At the DFT-r2SCAN level, Nb4CP2N in P-3m1 shows a unit cell volume of 108.5 Å³ and a number of atoms in the cell of 8.

According to r²SCAN+D3(BJ)-ATM, In3Ga3NP4As in P1 has a unit cell volume (Z = 1) of 254.0 Å³.

At the DFT-r2SCAN level, Sc2GaN3 in P4/mmm shows a unit cell volume (Z = 2) of 129.8 Å³ and a volume per atom of 10.82 Å³.

At the DFT-PBEsol level, Ag2In2TeSe3 in Fmm2 shows a unit cell volume of 915.0 Å³ and a number of formula units Z of 4.

At the DFT-PBEsol level, Co4PtNi4 in I4/mmm shows a unit cell volume of 197.1 Å³, a number of formula units Z of 2 and a volume per atom of 10.95 Å³.

According to SevenNet-0 (machine-learned potential), BaOsSbO6 in P312 has a unit cell volume of 145.8 Å³ and a number of formula units Z of 1.

According to DFT-PBEsol, Sc2O3 in R-3c has a unit cell volume (hexagonal axes, 30 atoms) of 345.5 Å³.

According to DFT-r2SCAN, NaBaSF in P4/nmm has a unit cell volume of 180.5 Å³ and a number of formula units Z of 2.

According to DFT-HSE06, LiTaMoO6 in P-42_1m has a unit cell volume of 201.6 Å³ and a number of atoms in the cell of 18.

According to PET-OMat-S (machine-learned potential), LaNiSb in P6_3/mmc has a unit cell volume of 143.0 Å³, a number of formula units Z of 2 and a volume per atom of 23.83 Å³.

According to mBEEF, Sc2N in P63mc has a unit cell volume of 97.54 Å³ and a number of formula units Z of 2.

According to DFT-PBEsol, MgWCo4Ga2 in P4/mmm has a unit cell volume of 98.69 Å³ and a number of atoms in the cell of 8.

At the PET-OMat-S (machine-learned potential) level, Y3TiCd5Si6 in P31m shows a unit cell volume (Z = 1) of 335.0 Å³.

At the DFT-r2SCAN level, ZrTiCu in P4/nmm shows a unit cell volume of 103.1 Å³ and a number of atoms in the cell of 6.

According to vdW-DF2, CdSr2MnO5 in Immm (remark: not the ground state) has a unit cell volume (18 atoms) of 263.7 Å³ and a volume per atom of 14.65 Å³.

At the PET-OMAD-S (machine-learned potential) level, Ti2TaMo3 in Cmm2 shows a unit cell volume (Z = 2) of 189.8 Å³.

At the r²SCAN+U level, FeTaO4 in C2/m shows a unit cell volume (Z = 4) of 307.0 Å³.

According to DFT-r2SCAN, Y5Ge2Bi in I4/mcm has a unit cell volume (32 atoms) of 856.3 Å³ and a volume per atom of 26.76 Å³.

According to r²SCAN+U+rVV10, Hg3CrSe2F6 in P-3m1 has a unit cell volume of 220.6 Å³ and a number of atoms in the cell of 12.

At the DFT-r2SCAN level, TiNi2 in I4/mmm shows a unit cell volume of 72.96 Å³ and a number of formula units Z of 2.

At the DFT-r2SCAN level, Sr3Y2UN6 in C2/m shows a unit cell volume (24 atoms) of 388.1 Å³.

At the DFT (LDA) level, CV2 in P-3m1 shows a unit cell volume (Z = 1) of 31.04 Å³ and a volume per atom of 10.35 Å³.

According to DFT-PBEsol, K2TiO3 in Immm has a unit cell volume (Z = 2) of 160.3 Å³ and a volume per atom of 13.36 Å³.

According to DFT-HSE06, WCo8 in I4/mmm has a unit cell volume of 220.4 Å³ and a number of formula units Z of 2.